Simulation summary

crystal, symmetry, theory, result
monoclinic Li2Al2Te3Se, C2, r²SCAN+rVV10, cell volume V 445.4 Å³; number of formula units Z 2
spinel ZnCo2O4, -, r²SCAN+U, volume of the unit cell (Z = 8) 525.3 Å³
Ta2TiW5, Pmm2, r²SCAN+SOC, cell volume 133.2 Å³; number of atoms in the cell 8
monoclinic Ta2Pt4Ni3, C2/m, r²SCAN, volume of the unit cell 253.2 Å³; number of formula units Z 2
C16H26Cu2N4O12, P-1, r²SCAN+rVV10, conventional cell volume 532.8 Å³; number of atoms in the cell 60
orthorhombic WNb, Cmme, vdW-DF-cx, cell volume 133.0 Å³; number of atoms in the cell 8
rhombohedral TiCrC2, R-3m, GGA-PBEsol, "unit-cell volume (hexagonal axes, Z = 3) 107.2 Å³"
monoclinic La2SiO5, -, r²SCAN, unit cell volume (32 atoms) 469.4 Å³
hexagonal Hf2Ir3Al, P63/mmc, r²SCAN, unit-cell volume 195.7 Å³; number of formula units Z 2
hexagonal W2B3, P63/mmc, r²SCAN, unit-cell volume 102.9 Å³; number of atoms in the cell 10
tetragonal Na2PbP4O12, P4/nbm, r²SCAN, unit cell volume (38 atoms) 491.0 Å³; volume per atom 12.92 Å³
Mg4As2Te, P4/mmm, MACE-MPA-0 (machine-learned potential), volume of the conventional unit cell 177.4 Å³; number of formula units Z 1; volume per atom 25.34 Å³